{"formula": "Sr5Ga2Bi", "sg": "I4/mcm", "xc": "r²SCAN", "per-atom electron population of the occupied Ga(4s) states": 1.5, "occupied Ga 4s band center relative to the Fermi level [eV]": -5.71, "per-atom electron population of the occupied Ga(4p) states": 3.2, "occupied Ga 4p band center relative to the Fermi level [eV]": -1.09, "per-atom electron population of the occupied Bi(6s) states": 1.9, "occupied Bi 6s band center relative to the Fermi level [eV]": -10.69}
{"formula": "NiPd3Ga2", "sg": "Ibam, orthorhombic", "xc": "r²SCAN", "per-atom electron population of the occupied Ni(3d) states": 8.9, "occupied Ni 3d band center relative to the Fermi level [eV]": -1.40, "per-atom electron population of the occupied Pd(4d) states": 9.3, "occupied Pd 4d band center relative to the Fermi level [eV]": -2.96, "per-atom electron population of the occupied Ga(4s) states": 1.2, "occupied Ga 4s band center relative to the Fermi level [eV]": -6.96}
{"formula": "YOBr", "sg": "P4/nmm, tetragonal", "xc": "r²SCAN+rVV10", "per-atom electron population of the occupied Y(4d) states": 1.2, "normalized first moment of the occupied Y 4d projected density of states about the VBM [eV]": -2.45, "per-atom electron population of the occupied O(2p) states": 4.9, "normalized first moment of the occupied O 2p projected density of states about the VBM [eV]": -1.99, "per-atom electron population of the occupied Br(4p) states": 5.4, "normalized first moment of the occupied Br 4p projected density of states about the VBM [eV]": -1.46}
{"formula": "ZrCo2Zn", "sg": "P4/mmm", "xc": "r²SCAN", "per-atom electron population of the occupied Zr(4d) states": 3.5, "occupied Zr 4d band center relative to the Fermi level [eV]": -2.68, "per-atom electron population of the occupied Co(3d) states": 7.9, "occupied Co 3d band center relative to the Fermi level [eV]": -2.07, "per-atom electron population of the occupied Zn(3d) states": 9.9, "occupied Zn 3d band center relative to the Fermi level [eV]": -7.21}